Calculated properties

With DFT-r2SCAN, we obtain for KRu2O8 (C2/m, no. 12) a volume of the unit cell of 374.4 Å³, a number of formula units Z of 2 and a volume per atom of 17.02 Å³. With MACE-MPA-0+D3(BJ) (machine-learned potential), we obtain for In3Al2P3As2 (Imm2, no. 44) a volume of the conventional unit cell of 487.3 Å³ and a number of formula units Z of 2.